{"formula": "Mn2CoGe", "sg": "F-43m", "xc": "rSCAN", "volume of the unit cell [Å³]": 209.8, "number of atoms in the cell": 16}
{"formula": "TaSeAt", "sg": "F-43m, cubic", "xc": "r2SCAN+rVV10", "volume of the unit cell (48 atoms) [Å³]": 1313, "volume per atom [Å³]": 27.35}
{"formula": "SrPbSSe", "sg": "R3m, rhombohedral", "xc": "B1WC", "volume of the unit cell (hexagonal axes) [Å³]": 332.6, "number of atoms in the cell": 12}
{"formula": "intermetallic MgNi4Al3", "sg": "R-3m, rhombohedral", "xc": "r²SCAN", "volume of the unit cell (hexagonal axes) [Å³]": 291.4, "number of atoms in the cell": 24}
{"formula": "Cu4Se5S", "sg": "Pmmn", "xc": "r²SCAN", "volume of the unit cell [Å³]": 386.0, "number of formula units Z": 2}
{"formula": "KTe3 (potassium telluride)", "sg": "Cmcm, orthorhombic", "xc": "rev-vdW-DF2", "volume of the unit cell (16 atoms) [Å³]": 585.1, "volume per atom [Å³]": 36.57}
{"formula": "SrPdAuGe2 (strontium palladium gold germanide)", "sg": "F222, orthorhombic", "xc": "GGA-PBEsol", "volume of the unit cell (Z = 4) [Å³]": 402.8}
{"formula": "HgGeSe2", "sg": "Pmn21", "xc": "GGA-PBEsol", "volume of the unit cell [Å³]": 187.1, "number of atoms in the cell": 8}